Calculated properties

DFT (PBEsol) predicts that ZnHfN2 (I-42d) has a unit-cell volume (Z = 4) of 212.1 Å³.
DFT (r2SCAN) gives SrScPd (P4/nmm) a unit-cell volume of 168.1 Å³ and a number of atoms in the cell of 6.
DFT (PBE) gives Co20Zn3C6 (Fm-3m) a unit-cell volume (116 atoms) of 1112 Å³ and a volume per atom of 9.590 Å³.
DFT (r2SCAN) predicts that Hf3ZnO (Cmcm) has a unit-cell volume of 323.4 Å³, a number of atoms in the cell of 20 and a volume per atom of 16.17 Å³.
HSEsol predicts that Cs2PbF6 (P-31m) has a unit-cell volume (Z = 1) of 206.2 Å³.
r²SCANh+SOC gives CuHg2AlS4 (I-42m) a unit-cell volume of 347.3 Å³ and a number of atoms in the cell of 16.
PBE+U predicts that Rb2Ni3SnF12 (R-3m) has a unit-cell volume (hexagonal axes) of 889.9 Å³ and a number of atoms in the cell of 54.
HSE12s gives W4PtGaS8 (F-43m) a unit-cell volume (Z = 4) of 1004 Å³.